Calculated properties

tetragonal ordered ZnSn0.5Si0.5As2 [I-42m] by DFT (PBEsol) => unit cell volume (16 atoms) 368.1 Å³
Ga3Sb2As [P-1] by DFT (PBEsol) => cell volume (Z = 2) 320.6 Å³
cubic thorium titanium bromide (ThTiBr8) [P-43m] by r2SCAN+rVV10 => volume of the conventional unit cell (Z = 1) 441.0 Å³, volume per atom 44.10 Å³
orthorhombic strontium lanthanum nickel oxide (Sr3LaNi2O8) [Amm2] by r2SCAN+U => cell volume 359.5 Å³, number of atoms in the cell 28
orthorhombic barium ruthenium germanide (BaRu2Ge2) [Fddd] by DFT (PBEsol) => cell volume V 841.2 Å³, number of atoms in the cell 40, volume per atom 21.03 Å³
cubic bismuth selenide (Bi5Se8) [F-43m] by PET-OMat-S (machine-learned potential) => unit cell volume (52 atoms) 1812 Å³
tetragonal lanthanum oxide iodide [P4/nmm] by r2SCAN+rVV10 => conventional cell volume 157.6 Å³, number of atoms in the cell 6, volume per atom 26.26 Å³
triclinic BaSrLaBiO6 [P-1] by hybrid DFT (HSE06) => conventional cell volume 327.0 Å³, number of atoms in the cell 20
orthorhombic tungsten hafnium sulfide (WHf3S8) [Imm2] by PBE+D3(BJ) => conventional cell volume 483.4 Å³, number of formula units Z 2
HgZnI4 [I-4] by vdW-DF-cx => unit cell volume 453.4 Å³, number of atoms in the cell 12
orthorhombic scandium indium aluminum nitride (Sc2InAl2N5) [Immm] by PET-MAD-S 1.6 (machine-learned potential) => conventional cell volume 209.2 Å³, number of formula units Z 2
Mg2TaAlB8 [P6/mmm] by AM05 => unit-cell volume (12 atoms) 109.0 Å³
Sr2Ca2SbBiO [I4mm] by r2SCAN+rVV10 => conventional cell volume 389.9 Å³, number of atoms in the cell 14, volume per atom 27.85 Å³
Ni2IrSn [P4/mmm] by DFT (r2SCAN) => unit cell volume (Z = 1) 54.80 Å³
orthorhombic Rb2Au3Tl intermetallic [Pmma] by DFT (PBE) => cell volume V 374.5 Å³, number of formula units Z 2
Y8AsP3Sb4 [I4/mmm] by r2SCAN+SOC => unit-cell volume 855.4 Å³, number of formula units Z 2